First-principles data

trigonal ReNiPdSe₆ [P312, #149] by rVV10 => density of states within about 0.2 eV of the Fermi energy 0.856 states/eV per atom